Computed values

When NaLi5O6 in Cm is calculated with PBEsol, the unit cell volume (Z = 2) is 226.6 Å³. We ran Stillinger-Weber (force field) on Zn5STe4 in I-4 and found that its conventional cell volume is 529.9 Å³ and its number of atoms in the cell is 20. We ran PBEsol on AgCo2BO4 in I-42m (remark: not the ground state) and found that its cell volume V is 161.5 Å³ and its number of formula units Z is 2. We ran r²SCAN on Rb2Cd2AsBi in P4mm and found that its volume of the unit cell is 197.5 Å³ and its number of atoms in the cell is 6. We ran PET-OMat-S (machine-learned potential) on SrCa4Ag5 in P4/mmm and found that its cell volume is 266.7 Å³, its number of formula units Z is 1 and its volume per atom is 26.67 Å³. When neodymium zirconium oxide in Fd-3m is calculated with PBEsol, the volume of the unit cell (88 atoms) is 1206 Å³. We ran r2SCAN+U on MnHfO3 in R3c and found that its cell volume (hexagonal axes) is 361.5 Å³, its number of formula units Z is 6 and its volume per atom is 12.05 Å³. We ran HSE12s on ZnCu2 in Fd-3m and found that its cell volume is 327.5 Å³ and its number of formula units Z is 8. We ran PBEsol on Ga4SbAs3 in P-43m and found that its conventional cell volume is 193.2 Å³ and its number of formula units Z is 1. We ran PBEsol+D3(BJ) on K2H2Te in C2/c and found that its unit cell volume (Z = 4) is 489.5 Å³ and its volume per atom is 24.48 Å³. We ran r2SCAN+rVV10 on Ca2Pb3SnTe6 in C2/m and found that its unit cell volume (24 atoms) is 797.3 Å³ and its volume per atom is 33.22 Å³. We ran WC on wurtzite zinc(II) sulfide in P63mc and found that its volume of the conventional unit cell (4 atoms) is 78.55 Å³. We ran r²SCAN on KPa2ZrP4 in R-3m and found that its unit cell volume (hexagonal axes) is 568.8 Å³ and its number of atoms in the cell is 24. We ran r2SCAN+rVV10 on Sc in Fm-3m and found that its volume of the conventional unit cell is 99.56 Å³ and its number of atoms in the cell is 4. When BiMg2VO6 in Pnma is calculated with r²SCAN, the conventional cell volume is 528.0 Å³ and the number of formula units Z is 4. When NaSrLaBr6 in P3 is calculated with HSE06, the unit cell volume (9 atoms) is 265.6 Å³. We ran PBE on MoW3Si8 in C2/m and found that its cell volume V is 327.8 Å³ and its number of formula units Z is 2. We ran PET-OMAD-S (machine-learned potential) on CdHgTe2 in I-42d and found that its unit cell volume (16 atoms) is 551.1 Å³. When Cd4ZnHgSe5Te in Cm is calculated with r²SCAN, the conventional cell volume is 694.1 Å³ and the number of formula units Z is 2. We ran PBEsol on ScCoH6 in R-3m and found that its conventional cell volume (hexagonal axes) is 148.6 Å³ and its number of atoms in the cell is 24. When Li2TaNbO6 in R3 is calculated with PBEsol, the volume of the conventional unit cell (hexagonal axes, 30 atoms) is 331.7 Å³. We ran MACE-MPA-0 (machine-learned potential) on RuRh in P4/mmm and found that its volume of the conventional unit cell (Z = 1) is 28.12 Å³ and its volume per atom is 14.06 Å³. We ran SevenNet-l3i5 (machine-learned potential) on V2TaMoO8 in Cmmm and found that its unit cell volume is 274.4 Å³ and its number of atoms in the cell is 24. We ran r2SCAN+rVV10 on TlAuTe in Pmma and found that its unit cell volume (Z = 2) is 181.4 Å³. When Sc4NiPt2Pd in R-3m is calculated with PBEsol, the unit cell volume (hexagonal axes) is 405.0 Å³ and the number of atoms in the cell is 24. When mu-Ta7Co6 is calculated with PET-OMat-S (machine-learned potential), the cell volume (hexagonal axes) is 559.6 Å³ and the number of formula units Z is 3. We ran PBEsol on forsterite (dimagnesium silicate) and found that its unit-cell volume is 290.3 Å³ and its number of formula units Z is 4. We ran r²SCAN on GeC3O8 in C2 and found that its unit-cell volume (Z = 2) is 212.6 Å³. When TiLi in P4/nmm is calculated with r²SCAN, the unit-cell volume is 74.69 Å³, the number of atoms in the cell is 4 and the volume per atom is 18.67 Å³. We ran r²SCAN on pyrochlore lanthanum stannate and found that its conventional cell volume (88 atoms) is 1235 Å³ and its volume per atom is 14.03 Å³. When V2In in I4/mmm is calculated with r2SCAN+rVV10, the conventional cell volume is 94.25 Å³, the number of formula units Z is 2 and the volume per atom is 15.71 Å³. When CaSnSi2O7 in C2 is calculated with PBEsol, the unit cell volume is 265.2 Å³ and the number of formula units Z is 2.